Calculations on Sc₂CrNi₉ in P4/mmm (uniaxial strain ∥ [001]: +1.5%, transverse dimensions constant) with PBEsol+DMFT yield a γ of 54.07 mJ/(mol K²). With r2SCAN, harmonic, at constant volume, we obtain for Cu₂ZnGeO₄ in I4̄2d a CV(298 K) from r2SCAN harmonic phonons of 153.6 J/(mol K).